First-principles data

DFT-r2SCAN gives PdPt5Zn2 (Pbam, No. 55) an optical reflectivity R at 450 nm of 60 %, an optical reflectivity R at 550 nm of 68 %, an optical reflectivity R at 633 nm of 64 % and an optical reflectivity R at 650 nm of 64 %.